DFT results

ZnBr3 [C2, No. 5]
functional: DFT-HSE06
remark: doubtful
electron effective mass: 1.88 m_e

CuPuF6 [P-1, No. 2]
functional: DFT-r2SCAN
electron effective mass: 15.00 m_e

InNF [C2/m, No. 12]
functional: DFT (LDA)
electron effective mass: 1.33 m_e

SrSi4O9 [P21], carriers: electrons
functional: HSE06 with spin-orbit coupling where it matters, over all directions
electron effective mass: 0.50 m_e

C12H12N10O10S2Zn [P-1, No. 2]
functional: r2SCAN+rVV10
electron effective mass: 5.10 m_e

ScTeBr [Pmmn, No. 59]
functional: r2SCAN+rVV10
electron effective mass: 1.20 m_e

BaAgIrF6 [P312]
functional: DFT-r2SCAN
electron effective mass: 0.62 m_e

Rb3NpCl7 [Cm, No. 8]
functional: r2SCAN+rVV10
electron effective mass: 47.00 m_e

MgZn2CrN4 [Pmn2_1, No. 31]
functional: DFT-r2SCAN
electron effective mass: 2.00 m_e

CsICl6 [R-3, No. 148], -3% biaxial strain in the (0001) plane
functional: DFT-r2SCAN
remark: doubtful
electron effective mass: 1.31 m_e

KPuO3Cl [P2_1/m, No. 11]
functional: DFT-r2SCAN
electron effective mass: 30.00 m_e

KNdCdCl6 [P-31c, No. 163]
functional: r2SCAN+rVV10
electron effective mass: 1.40 m_e